DFT results

Be₂Si₂Bi₃Sb [#5]; r2SCAN meta-GGA; mean bond length between the Bi site and its 4 nearest neighbours 2.607 angstrom